La4CaAs5 (space group Immm, no. 71) by r2SCAN+rVV10 -> energy above the hull (EAH) 66 meV atom⁻¹, crystal binding energy relative to isolated atoms 5.10 eV per atom, N(E_F) 0.60 per eV per atom, unrenormalised electronic heat capacity coefficient 14.2 mJ/(mol K²), calculated density 5.55 g/cm3
BaTiRhP2 (space group I-4m2) by r2SCAN -> energy above the hull (EAH) 20 meV atom⁻¹, crystal binding energy relative to isolated atoms 5.02 eV per atom, N(E_F) 0.40 per eV per atom, unrenormalised electronic heat capacity coefficient 4.65 mJ/(mol K²), calculated density 5.58 g/cm3
Ag2BaBS4 (space group I-42m, no. 121) by r2SCAN -> energy above the hull (EAH) 16 meV atom⁻¹, crystal binding energy relative to isolated atoms 4.08 eV per atom, N(E_F) 0.46 per eV per atom, unrenormalised electronic heat capacity coefficient 8.72 mJ/(mol K²), calculated density 4.96 g/cm3
CuNi3La2Sb4 (space group P-4m2, no. 115) by r2SCAN -> energy above the hull (EAH) 8 meV atom⁻¹, crystal binding energy relative to isolated atoms 4.31 eV per atom, N(E_F) 0.31 per eV per atom, unrenormalised electronic heat capacity coefficient 7.4 mJ/(mol K²), calculated density 8.12 g/cm3, SOC-corrected formation energy -0.718 eV per atom
Bi2Au2Sb (space group R-3m, no. 166) by r2SCAN+rVV10 -> energy above the hull (EAH) 40 meV atom⁻¹, crystal binding energy relative to isolated atoms 3.08 eV per atom, N(E_F) 0.51 per eV per atom, unrenormalised electronic heat capacity coefficient 6.00 mJ/(mol K²), calculated density 12.13 g/cm3, SOC-corrected formation energy 0.015 eV per atom
Ni2Ba2Ge (space group R-3m, no. 166) by r2SCAN+rVV10 -> energy above the hull (EAH) 95 meV atom⁻¹, crystal binding energy relative to isolated atoms 3.97 eV per atom, N(E_F) 0.58 per eV per atom, unrenormalised electronic heat capacity coefficient 6.85 mJ/(mol K²), calculated density 5.65 g/cm3
InZn2Rh4Hf (space group P4/mmm, no. 123) by r2SCAN -> energy above the hull (EAH) 0.0 meV atom⁻¹, crystal binding energy relative to isolated atoms 4.91 eV per atom, N(E_F) 0.18 per eV per atom, unrenormalised electronic heat capacity coefficient 3.44 mJ/(mol K²), calculated density 11.58 g/cm3, SOC-corrected formation energy -0.729 eV per atom
Pt2Pd3Sb2 (space group C2/m, no. 12) by r2SCAN -> energy above the hull (EAH) 60 meV atom⁻¹, crystal binding energy relative to isolated atoms 4.44 eV per atom, N(E_F) 0.40 per eV per atom, unrenormalised electronic heat capacity coefficient 6.65 mJ/(mol K²), calculated density 12.77 g/cm3, SOC-corrected formation energy -0.311 eV per atom